Simulation summary

When rhombohedral RbBaSrO6Br (No. 160) is calculated with DFT (LDA), the calculated smallest direct gap is 0.997 eV.